* Co2Zr3B2N3 (I4/mmm): DFT (r2SCAN) mean atoms-in-molecules (AIM) charge on Co -0.27 e, mean atoms-in-molecules (AIM) charge on Zr 2.05 e, mean atoms-in-molecules (AIM) charge on B 0.22 e, mean atoms-in-molecules (AIM) charge on N -2.01 e